At the r2SCAN meta-GGA level, SrBiCuS3 (space group Cmcm, #63) (remark: has imaginary modes) shows a wavenumber of the most imaginary phonon mode of -30 cm^-1, a maximum phonon frequency of 278 cm^-1 and a highest zone-centre LO frequency of 278 cm^-1.
According to r2SCAN meta-GGA, cubic cesium lithium molybdate (remark: has imaginary modes) has a wavenumber of the most imaginary phonon mode of -72 cm^-1 and a maximum phonon frequency of 968 cm^-1.
At the r2SCAN meta-GGA level, BaSr2(AsO4)2 (space group R-3m, #166) (remark: has imaginary modes) shows a wavenumber of the most imaginary phonon mode of -91 cm^-1, a maximum phonon frequency of 886 cm^-1 and a highest zone-centre LO frequency of 886 cm^-1.
According to r2SCAN meta-GGA, monoclinic SrIrO3 (remark: has imaginary modes) has a wavenumber of the most imaginary phonon mode of -70 cm^-1.
At the r2SCAN meta-GGA level, silver hexafluoroantimonate (space group Fm-3m, #225) (remark: has imaginary modes) shows a wavenumber of the most imaginary phonon mode of -33 cm^-1, a maximum phonon frequency of 667 cm^-1 and a highest zone-centre LO frequency of 666 cm^-1.
At the r2SCAN meta-GGA level, La2PN4 (space group Pnma) (remark: has imaginary modes) shows a wavenumber of the most imaginary phonon mode of -83 cm^-1 and a maximum phonon frequency of 961 cm^-1.
According to r2SCAN meta-GGA, RbNaMgP2O7 (space group Cmc2_1, #36) (remark: has imaginary modes) has a wavenumber of the most imaginary phonon mode of -69 cm^-1, a maximum phonon frequency of 1246 cm^-1 and a highest zone-centre LO frequency of 1246 cm^-1.
According to r2SCAN meta-GGA, Ba3ThF10 (space group Cmcm) (remark: has imaginary modes) has a wavenumber of the most imaginary phonon mode of -58 cm^-1, a maximum phonon frequency of 524 cm^-1 and a highest zone-centre LO frequency of 524 cm^-1.
At the r2SCAN meta-GGA level, barium molybdate (space group P2_1/m, #11) (remark: has imaginary modes) shows a wavenumber of the most imaginary phonon mode of -14 cm^-1, a maximum phonon frequency of 967 cm^-1 and a highest zone-centre LO frequency of 967 cm^-1.